In the lab, ZrB2 (P6/mmm) shows a work function of 3.74 eV (298 K). Calculations on a (10-11) slab of AlB2-type zirconium diboride (8.6-Å-thick slab) with r²SCAN+SOC yield a work function φ of 4.17 eV.
With r²SCAN, we obtain for a (010) slab of Cu2AsSe3 (space group Fdd2) a work function φ of 5.39 eV.
With r²SCAN, we obtain for a (110) slab of MoPtPdNi intermetallic (space group P4mm) (5.7-Å-thick slab) a work function φ of 4.89 eV.
With r²SCAN+rVV10, we obtain for the (31-2) surface of Sc4AsTe4 (space group C2/m) (ending in Sc over Sc2AsTe4) a work function φ of 4.08 eV.